formula	symmetry	theory	calculated smallest direct gap [eV]
AlBIn<sub>2</sub>P<sub>4</sub>	Amm2	TPSSh	0.894